Calculated properties

| crystal | symmetry | functional | magnesium uptake in atoms per formula unit |
|---|---|---|---|
| dicalcium manganate | I4/mmm, #139 | the filling of voids (a learned potential's choice of filling) | 1 |